compound & space group & case & functional & result \\
\hline
SbSe$_3$Y & P2$_1$/m & N at the Se position, 2e site at (0.1, 0.25, 0.66), most favorable growth conditions for the defect & r2SCAN+rVV10 with HSE06 band edges & formation energy at the VBM for charge state 0 2.65 eV; formation energy at the VBM for charge state -1 2.68 eV \\
Al$_4$InSb$_5$ & Imm2 & interstitial Al, in the growth regime where the defect forms most readily & r2SCAN+rVV10 with HSE06 band edges & formation energy at the VBM for charge state +2 1.58 eV; formation energy at the VBM for charge state 0 3.39 eV \\